DFT results

r²SCAN run on AgMgSn2Se4 (P2/m) finished: energy above the convex hull = 48 meV per atom, atomization energy per atom = 3.26 eV atom⁻¹, N(EF) = 0.18 per eV per atom, bare electronic specific heat coefficient γ = 3.44 mJ/(mol K²), D_calc = 6.03 g/cc, formation energy per atom including spin-orbit coupling = -0.597 eV atom⁻¹
r²SCAN run on HfTiMn2 (P4/mmm) finished: energy above the convex hull = 111 meV per atom, atomization energy per atom = 4.41 eV atom⁻¹, N(EF) = 1.31 per eV per atom, bare electronic specific heat coefficient γ = 12.32 mJ/(mol K²), D_calc = 8.57 g/cc, formation energy per atom including spin-orbit coupling = -0.041 eV atom⁻¹
r²SCAN run on Ir4Ge5 (P21/m) finished: energy above the convex hull = 53 meV per atom, atomization energy per atom = 5.62 eV atom⁻¹, N(EF) = 0.16 per eV per atom, bare electronic specific heat coefficient γ = 3.42 mJ/(mol K²), D_calc = 13.14 g/cc, formation energy per atom including spin-orbit coupling = -0.279 eV atom⁻¹
r²SCAN run on Cu2MnIn (Fm-3m) finished: energy above the convex hull = 4 meV per atom, atomization energy per atom = 3.41 eV atom⁻¹, N(EF) = 0.34 per eV per atom, bare electronic specific heat coefficient γ = 3.16 mJ/(mol K²), D_calc = 8.39 g/cc [measured: density = 8.24 g/cm³ (Heusler)]
r2SCAN+rVV10 run on CaAu2Bi2 (P21/m) finished: energy above the convex hull = 92 meV per atom, atomization energy per atom = 3.38 eV atom⁻¹, N(EF) = 0.20 per eV per atom, bare electronic specific heat coefficient γ = 2.35 mJ/(mol K²), D_calc = 10.59 g/cc, formation energy per atom including spin-orbit coupling = -0.366 eV atom⁻¹
r2SCAN+DMFT at 600 K with a fixed double counting run on V2AlN (P63/mmc) finished: share of the density of states projected onto magnetic ions at the poorer gap edge in dynamical mean-field theory (0 if there is no gap or a wide band sets it) = 0.00 %, electronic heat capacity coefficient by DMFT = 6.36 mJ/(mol K²)
r2SCAN+rVV10 run on glassy silicon boron aluminum strontium oxide (Si0.48B0.3Al0.14Sr0.08O1.7) (remark: a learned potential made the glass) finished: vibrational entropy (300 K) = 1.77 k_B per atom, zero point energy EZP = 107 meV per atom
PBEsol+DMFT run on Pt7Ni2 (P-31m), +2.4% (11-20) biaxial strain, out-of-plane dimension fixed finished: electronic specific heat coefficient = 64.620 mJ/(mol K²)
PBEsol+DMFT run on TiAu2Zn (P4/mmm) finished: electronic specific heat coefficient = 9.992 mJ/(mol K²)
r²SCAN run on CuSn alloyed with Au at 2 of 10 Cu positions and Al at 2 of 10 Sn positions finished: relative formation volume = -1.92 %, formation energy relative to the pure elements = -0.0924 eV/atom, ΔE vs. competing phases = 0.052 eV/atom
r²SCAN run on Cs6Rb2Au2O (C2/m) finished: energy above the convex hull = 42 meV per atom, atomization energy per atom = 1.81 eV atom⁻¹, N(EF) = 0.51 per eV per atom, bare electronic specific heat coefficient γ = 13.2 mJ/(mol K²), D_calc = 3.20 g/cc, formation energy per atom including spin-orbit coupling = -0.402 eV atom⁻¹
r²SCAN run on Y2NbIr3 (P63/mmc) finished: energy above the convex hull = 0.0 meV per atom, atomization energy per atom = 6.87 eV atom⁻¹, N(EF) = 0.66 per eV per atom, bare electronic specific heat coefficient γ = 9.30 mJ/(mol K²), D_calc = 12.52 g/cc, formation energy per atom including spin-orbit coupling = -0.870 eV atom⁻¹
r²SCAN run on Hf2N2Se (P-3m1) finished: phonon entropy Sph(50 K) = 9.5 J/(mol K), phonon entropy Sph(100 K) = 37.0 J/(mol K), phonon entropy Sph(200 K) = 84.5 J/(mol K), phonon entropy Sph(298 K) = 121.0 J/(mol K), phonon entropy Sph(600 K) = 198.0 J/(mol K), phonon entropy Sph(1000 K) = 259.0 J/(mol K)
r²SCAN run on Ti3ZnC (Cmcm) finished: energy above the convex hull = 0.0 meV per atom, atomization energy per atom = 5.20 eV atom⁻¹, N(EF) = 0.59 per eV per atom, bare electronic specific heat coefficient γ = 6.90 mJ/(mol K²), D_calc = 5.23 g/cc
r2SCAN+rVV10 run on TlBa6Te2I3 (C2/m) finished: energy above the convex hull = 16 meV per atom, atomization energy per atom = 3.70 eV atom⁻¹, N(EF) = 0.36 per eV per atom, bare electronic specific heat coefficient γ = 10.2 mJ/(mol K²), D_calc = 5.20 g/cc, formation energy per atom including spin-orbit coupling = -1.617 eV atom⁻¹
PBEsol+DMFT run on Hf2Co6B (Fm-3m), (111) surface, 4.3 Å film finished: electronic specific heat coefficient = 122.40 mJ/(mol K²)
PBEsol+DMFT run on Ta3NbC4 (Fmm2), fixed NbW3C4 cell finished: electronic specific heat coefficient = 14.256 mJ/(mol K²)
r2SCAN+U run on CoCrV4O12 (P1) finished: phonon entropy Sph(50 K) = 27 J/(mol K), phonon entropy Sph(100 K) = 90 J/(mol K), phonon entropy Sph(200 K) = 230 J/(mol K), phonon entropy Sph(298 K) = 347 J/(mol K), phonon entropy Sph(600 K) = 607 J/(mol K), phonon entropy Sph(1000 K) = 823 J/(mol K)
r²SCAN run on Cr2P (P-62m) finished: energy above the convex hull = 0.0 meV per atom, atomization energy per atom = 3.86 eV atom⁻¹, N(EF) = 0.58 per eV per atom, bare electronic specific heat coefficient γ = 4.14 mJ/(mol K²), D_calc = 5.66 g/cc
PBEsol+DMFT run on TaNiAl2 (P4/mmm) finished: electronic specific heat coefficient = 4.664 mJ/(mol K²)
r2SCAN+rVV10 run on ZrP2S7 (Fddd) finished: constant-volume heat capacity at 50 K = 44 J/(mol K), constant-volume heat capacity at 100 K = 108 J/(mol K), constant-volume heat capacity at 200 K = 178 J/(mol K), constant-volume heat capacity at 298 K = 209 J/(mol K), constant-volume heat capacity at 600 K = 238 J/(mol K), constant-volume heat capacity at 1000 K = 245 J/(mol K)
r²SCAN run on Sr4Pd3In (Pmm2) finished: energy above the convex hull = 54 meV per atom, atomization energy per atom = 3.31 eV atom⁻¹, N(EF) = 0.41 per eV per atom, bare electronic specific heat coefficient γ = 7.76 mJ/(mol K²), D_calc = 5.50 g/cc
r²SCAN run on Ba2LaAg3O6 (P4/mmm) finished: energy above the convex hull = 81 meV per atom, atomization energy per atom = 4.60 eV atom⁻¹, N(EF) = 0.12 per eV per atom, bare electronic specific heat coefficient γ = 3.2 mJ/(mol K²), D_calc = 6.54 g/cc
r2SCAN+rVV10 run on Y4GeSbSe2 (P2/m) finished: energy above the convex hull = 35 meV per atom, atomization energy per atom = 5.40 eV atom⁻¹, N(EF) = 0.23 per eV per atom, bare electronic specific heat coefficient γ = 4.24 mJ/(mol K²), D_calc = 5.71 g/cc, formation energy per atom including spin-orbit coupling = -1.698 eV atom⁻¹